When AgO2 (P42/mnm) is calculated with r2SCAN, the cell volume V (6 atoms) is 69.42 Å³. We ran MS-PBEl on Au2Ag3 (#10) and found that its unit cell volume (Z = 2) is 170.7 Å³. When Ba2GdInTe5 (#36) is calculated with optB88-vdW, the unit cell volume (36 atoms) is 1324 Å³. When ScB3N4 (#44) is calculated with LDA, the unit cell volume is 158.2 Å³ and the number of atoms in the cell is 16. We ran PBEsol on Gd5AsSb4 (#139) and found that its conventional cell volume (20 atoms) is 568.5 Å³ and its volume per atom is 28.43 Å³. When CaSrTi2O6 (Pmm2) is calculated with PBE+U, the unit cell volume (10 atoms) is 122.6 Å³. When MgFe3Al2Si2N8 (#81) is calculated with r2SCAN, the unit cell volume is 170.2 Å³ and the number of formula units Z is 1. When GeSSe (#156) is calculated with PET-OMat-S+D3(BJ) (machine-learned potential), the unit cell volume (Z = 1) is 63.88 Å³.